With r²SCAN, we obtain for hexagonal Mg1 O13 Sn3 Zr3 in #173 a hole self-trapping energy of 0.79 eV and a depth of the in-gap state of the self-trapped hole of 2.03 eV.
Calculations on orthorhombic C2 N2 Se1 in #64 with r2SCAN+rVV10 (remark: no self-trapped carrier was found) yield a hole self-trapping energy of 0.00 eV.